First-principles data

PtS<sub>2</sub>/MoSTe bilayer | r2SCAN+rVV10 | areal binding energy 16.54 meV Å⁻² | interlayer distance 3.625 Å | interface dipole barrier 0.218 eV
WSeS on WS2 | r2SCAN+rVV10 | areal binding energy 17.8 meV Å⁻² | interlayer distance 3.41 Å | interface dipole barrier 0.00763 eV